Computed values

tetragonal BiCoO3 in P4mm
functional: DFT-r2SCAN
total spin moment per formula unit: 0.00 μB

AsB2P in Pna2_1
functional: r²SCAN+rVV10
total spin moment per formula unit: 0.00 μB